Calculated properties

Na2MnHf2Te6 [C2/m] by r²SCAN+rVV10 => energy above the ground-state hull 24 meV/atom, cohesive energy 4.04 eV/atom, D$_{calc}$ 6.17 g/cc, DFT+SOC formation energy -0.935 eV/atom
ScYN$_{2}$ [Pmmm] by LAK => direction-averaged hole mass m$_{h}$ (harmonic mean) 0.381 m₀
Rh$_{8}$Ir$_{2}$Pt [C2/m] by r²SCAN => Im ε$_{inter}$ at ħω = 0.5 eV 177, Im ε$_{inter}$ at ħω = 0.75 eV 82, Im ε$_{inter}$ at ħω = 1 eV 60, Im ε$_{inter}$ at ħω = 1.25 eV 52, Im ε$_{inter}$ at ħω = 1.5 eV 46, Im ε$_{inter}$ at ħω = 2 eV 32
LiH$_{2}$AsO$_{4}$ [Pna2$_{1}$] by r²SCAN => k²_max (thickness-shear mode) 6.2 %, highest e$_{31}$,f under substrate clamping 0.24 C/m², highest figure of merit for piezoelectric energy harvesting 1.2 GPa
Ra$_{2}$HgSb$_{2}$ [Ibam] by r²SCAN+rVV10 => Ra-site V$_{zz}$ 9.38 ×10²¹ V/m², (V$_{xx}$ − V$_{yy}$)/V$_{zz}$ at the Ra site 0.89, Sb-site V$_{zz}$ -23.2 ×10²¹ V/m², (V$_{xx}$ − V$_{yy}$)/V$_{zz}$ at the Sb site 0.17, Sb NQCC (absolute value) 304 MHz, highest-frequency Sb NQR line 90.7 MHz
Hf$_{3}$Zr$_{3}$IrSb$_{2}$ [P31m], neutral vacancy on the hafnium sublattice, 27-atom cell by GGA-PBEsol => density of states N(E) averaged over approximately E$_{F}$ ± 0.4 eV 0.759 states/eV per atom
Al$_{2}$CrO$_{5}$ [Cmcm] by r²SCAN+U => n-type DOS effective mass 11 m₀, N$_{c}$ at 300 K 8.7e+20 per cm³, separation between the lowest conduction band and the next one of the same spin 0.00 eV, hole effective mass m$_{h}$* 3.0 m₀, valence-band density-of-states effective mass 3.3 m₀, N$_{V}$ (300 K) 1.5e+20 per cm³
DyOsB$_{4}$ [Pbam] by r²SCAN => plasma frequency ω$_{p}$ 2.98 eV, rms band velocity at the Fermi level 5.01 ×10⁵ m/s, λ × ρ$_{0}$ 29.7 ×10⁻¹⁶ Ω m², minimum plasma frequency 2.67 eV, ω$_{p}$,max 3.13 eV, ρλ product along the best axis 25.7 ×10⁻¹⁶ Ω m²